formula; symmetry; system; theory; result
Y2ZnIn; No. 123; -; DFT-HSE06; lowest ω_opt(Γ) (< 0 if imaginary) 103.3 cm⁻¹
KLuSe2; No. 164; under biaxial strain of +1% in the (10-10) plane; DFT-r2SCAN; "lowest ω_opt(Γ) (< 0 if imaginary) 76.87 cm⁻¹; mean clamped-ion dielectric constant 4.934; n_avg (long-wavelength limit, mean over directions) 2.221"
PbGa2Te4; No. 66; -; DFT-PBEsol; lowest ω_opt(Γ) (< 0 if imaginary) 11.34 cm⁻¹
HfTiMoCo; No. 99; constrained to the HfTiMoPt lattice; DFT-PBEsol; lowest ω_opt(Γ) (< 0 if imaginary) 91.17 cm⁻¹
LiSrP; P-6m2; -; DFT-PBEsol; "lowest ω_opt(Γ) (< 0 if imaginary) 127.5 cm⁻¹; lattice thermal conductivity (κxx + κyy + κzz)/3 at room temperature 3.861 W/mK; in-plane (⊥ c) lattice thermal conductivity at room temperature 3.710 W/mK; lattice thermal conductivity in the c direction at room temperature 4.163 W/mK; average lattice thermal conductivity of the isotopically pure crystal at room temperature 3.881 W/mK"
CrB-type NbB; Cmcm; +1.6% biaxial strain in the (001) plane, other dimensions held; DFT-HSE06; lowest ω_opt(Γ) (< 0 if imaginary) 201.5 cm⁻¹
WMo2S5Te; No. 156; -; rev-vdW-DF2; lowest ω_opt(Γ) (< 0 if imaginary) 23.24 cm⁻¹
B3N2P; No. 119; uniaxial strain ε = +3% along [100]; PET-OMat-S (machine-learned potential); "lowest ω_opt(Γ) (< 0 if imaginary) 313.5 cm⁻¹; lattice thermal conductivity (κxx + κyy + κzz)/3 at room temperature 112.3 W/mK; in-plane (⊥ c) lattice thermal conductivity at room temperature 129.2 W/mK; lattice thermal conductivity in the c direction at room temperature 78.30 W/mK; average lattice thermal conductivity of the isotopically pure crystal at room temperature 121.1 W/mK"